DFT results

| Compound | Space group | Functional | Shear modulus [GPa] | Young's modulus [GPa] | Poisson ratio | Density [g/cm³] | Hydrostatic bulk modulus [GPa] | Universal anisotropy index |
|---|---|---|---|---|---|---|---|---|
| BiInTeS2 | P21/m | r2SCAN+rVV10 | 18.9 | 47.1 | 0.25 | 6.04 | 27.4 | 1.5 |